We ran DFT (r2SCAN) on Pb2GeO6 (No. 136) and found that its net magnetic moment is 0.00 μB per formula unit.
We ran PBEsol+SOC on VRuPtAu (No. 47) and found that its net magnetic moment is 0.46 μB per formula unit.